DFT results

Calculations on In₄Mg (#123) with DFT-r2SCAN yield a mean Bader charge (Mg) of 1.44 e and a mean Bader charge (In) of -0.36 e.

Calculations on ML WS₂ contacted by Cu(111) with r2SCAN+rVV10 with HSE06 band edges (remark: this method failed a lab check: a barrier's change between two contacts, against spectra) yield an electron barrier of 0.548 eV and a hole barrier of 1.52 eV.

Calculations on Pr₂(C₂O₄)₃·6H₂O (#2) with r2SCAN+rVV10 shifted to the HSE06 gap yield a refractive index at 589 nm (at 47° from a) of 1.59, a refractive index at 589 nm (at 43° from b) of 1.64 and a refractive index at 589 nm (at 33° from c) of 1.64.

Calculations on CaSr₃Sb₂ (#71) with r2SCAN+rVV10 yield an elastic constant (C44) of 22.8 GPa, an elastic constant (C55) of 22.0 GPa and an elastic constant (C66) of 30.5 GPa.